First-principles data

With r2SCAN+rVV10, we obtain for La2N2S in C2/c a unit cell volume of 378.0 Å³ and a number of atoms in the cell of 20.
Calculations on Li2TlCl5 in I4mm with HSE06 (remark: doubtful: two programs disagree under PBEsol) yield a unit cell volume (16 atoms) of 629.2 Å³.
Calculations on Be3MnCoZn3 in P-4m2 with LDA yield a unit cell volume of 81.65 Å³ and a number of formula units Z of 1.
With r2SCAN, we obtain for Ti2Ga2Al5 in I4/mmm a unit cell volume of 572.0 Å³ and a number of atoms in the cell of 36.
With GFN1-xTB (tight binding), we obtain for In3BN4 in P-43m a unit cell volume of 112.2 Å³, a number of atoms in the cell of 8 and a volume per atom of 14.02 Å³.
Calculations on Tl2NiSnTe4 in I-42m with PET-OMat-S (machine-learned potential) (remark: doubtful: it relaxed to a cell whose proportions differ from the given one's by over 8%) yield a unit cell volume of 519.5 Å³ and a number of formula units Z of 2.
With r2SCAN+rVV10, we obtain for lanthanum monoantimonide (LaSb) in P4/mmm a unit cell volume of 59.96 Å³ and a number of atoms in the cell of 2.
With HSE06+D3, we obtain for Sb2Se2Te in R3m a unit cell volume (hexagonal axes, Z = 3) of 428.0 Å³.
Calculations on LaPdBi in F-43m with r2SCAN yield a unit cell volume (12 atoms) of 332.1 Å³.
Calculations on Ga6P5N in P31m with r2SCAN yield a unit cell volume (Z = 1) of 221.7 Å³ and a volume per atom of 18.48 Å³.
Calculations on Pb2SSe in P4/nmm with LDA yield a unit cell volume of 214.7 Å³ and a number of formula units Z of 2.
With HSE06+D3, we obtain for trigonal Se in P3121 a unit cell volume (3 atoms) of 88.98 Å³.
With EAM (force field), we obtain for CoPt2Cu in P2/m a unit cell volume of 51.45 Å³, a number of atoms in the cell of 4 and a volume per atom of 12.86 Å³.
Calculations on B3AlNSb3 in R3m with r2SCAN yield a unit cell volume (hexagonal axes) of 412.0 Å³ and a number of atoms in the cell of 24.
With PET-OMAD-S+D3(BJ) (machine-learned potential), we obtain for TlNaTeBr4Cl2 in C2 (remark: doubtful: it relaxed to a cell whose proportions differ from the given one's by over 8%) a unit cell volume (18 atoms) of 564.4 Å³.
Calculations on In2Ga3AlP6 in P3m1 with GFN1-xTB (tight binding) yield a unit cell volume (Z = 1) of 278.9 Å³.
Calculations on tungsten triselenide (WSe3) in Pm-3m with r2SCAN yield a unit cell volume (4 atoms) of 118.8 Å³.
Calculations on ZnHfO3 in Amm2 with PBEsol yield a unit cell volume (10 atoms) of 167.7 Å³.
Calculations on niningerite (magnesium monosulfide) with PET-OMAD-S (machine-learned potential) yield a unit cell volume of 138.8 Å³ and a number of formula units Z of 4.
With LDA, we obtain for AlGeP in Cm a unit cell volume (Z = 4) of 250.9 Å³.
With r2SCAN, we obtain for sodium scandium pyrophosphate (NaScP2O7) in C2 a unit cell volume of 258.8 Å³, a number of formula units Z of 2 and a volume per atom of 11.76 Å³.
Calculations on BeO in F-43m with HSE06 yield a unit cell volume (Z = 4) of 54.50 Å³.
With MACE-MPA-0 (a learned potential that was trained on PBE), at its own relaxed structure and not DFT's, we obtain for gamma-indium(II) selenide in R3m a unit cell volume (hexagonal axes) of 400.6 Å³ and a number of formula units Z of 6.
With r2SCAN+rVV10, we obtain for CdPb3S4 in Pm-3m a unit cell volume of 198.4 Å³ and a number of formula units Z of 1.